Task: estimate the r2SCAN+U result for quadruple perovskite GdCu₃Mn₄O₁₂.
Answer: magnetization 0.18 T and degree of spin polarisation at the Fermi energy 100 %

Q: What does r2SCAN+U give for hexagonal Ag₅Co₃F₁₂ [P-62m]?
A: The magnetization is 0.44 T and the degree of spin polarisation at the Fermi energy is -97 %.

Task: estimate the DFT-r2SCAN result for V17Mn3Si12 [Amm2].
Answer: magnetization 0.14 T and degree of spin polarisation at the Fermi energy 11 %

Q: What does DFT-r2SCAN give for MoFeB2 [Amm2]?
A: The magnetization is 0.74 T and the degree of spin polarisation at the Fermi energy is -19 %.

Q: What does r2SCAN+U give for monoclinic AgV₆O₁₅ [Cm]?
A: The magnetization is 0.045 T and the degree of spin polarisation at the Fermi energy is 100 %.

Q: What does r2SCAN+U+rVV10 give for trigonal TlNiCoCl₆ [P312]?
A: The magnetization is 0.10 T.

Q: What does DFT-r2SCAN give for LaSc2Zr [R3m]?
A: The magnetization is 0.001 T and the degree of spin polarisation at the Fermi energy is 4 %.

Task: estimate the r2SCAN+U result for rhombohedral Rb₂Pu(BO₃)₂ [R-3m].
Answer: magnetization 0.28 T

Task: estimate the DFT-r2SCAN result for LaCo2Si [Cmcm].
Answer: magnetization 0.064 T and degree of spin polarisation at the Fermi energy -25 %

Q: What does DFT-r2SCAN give for rhombohedral Y₂Ru₃Al [R-3m]?
A: The magnetization is 0.22 T and the degree of spin polarisation at the Fermi energy is 16 %.

Q: What does r2SCAN+U+rVV10 give for Rb3Na3CrBr8 [C2/m]?
A: The magnetization is 0.095 T.

Q: What does r2SCAN+rVV10 give for Pa3IBr7 [P3m1]?
A: The magnetization is 0.17 T.

Q: What does DFT-r2SCAN give for tetragonal Sc₂Sb [I4/mmm]?
A: The magnetization is 0.23 T and the degree of spin polarisation at the Fermi energy is 17 %.

Q: What does DFT-r2SCAN give for hexagonal Sr₂NiZn₂P₃ [P6₃/mmc]?
A: The magnetization is 0.016 T and the degree of spin polarisation at the Fermi energy is -54 %.

Task: estimate the DFT-r2SCAN result for tetragonal EuRuRhGe₂ [I-4m2].
Answer: magnetization 0.87 T and degree of spin polarisation at the Fermi energy 42 %

Q: What does r2SCAN+U give for rhombohedral KLi₂NpBr₆ [R3]?
A: The magnetization is 0.15 T.